DFT results

[r2SCAN] trigonal N₂PU₂ (P3̄m1, No. 164): volume of the unit cell = 82.60 Å³, number of formula units Z = 1
[PET-OMat-S+D3(BJ) (machine-learned potential)] Sb4Se3Te3 (Cm): volume of the unit cell = 579.6 Å³, number of formula units Z = 2
[r2SCAN+rVV10] Ag2HgBr4 (Cmmm): volume of the unit cell = 372.4 Å³, number of formula units Z = 2
[SOGGA11] NbCoGe (P63mc): volume of the unit cell = 91.19 Å³, number of atoms in the cell = 6, volume per atom = 15.20 Å³